Simulation summary

## La5Y2In (Fmm2, #42)
r2SCAN results
ΔE_hull: 26 meV atom⁻¹
cohesive energy per atom: 3.96 eV/atom
electronic DOS g(E_F): 1.44 per eV per atom
bare Sommerfeld coefficient: 27.28 mJ/(mol K²)
ρ: 6.08 g/cc